Calculated properties

## Ni3InSn2 (#191), under biaxial strain of +3% in the (0001) plane
vdW-DF-cx results
theoretical band gap: 0.00 eV